According to r²SCAN, K2NaMgF6 [Fm-3m, cubic] has a states at the Fermi level of 0.81 per eV per atom.
According to r²SCAN, LaSc2NiRh2Sn3 [Amm2, orthorhombic] has a states at the Fermi level of 0.45 per eV per atom.
According to r²SCAN, MgPd12Pt3 [P4/mmm] has a states at the Fermi level of 1.43 per eV per atom.
At the r²SCAN level, Sc4Ir3Al [P4/mmm, tetragonal] shows a states at the Fermi level of 0.33 per eV per atom.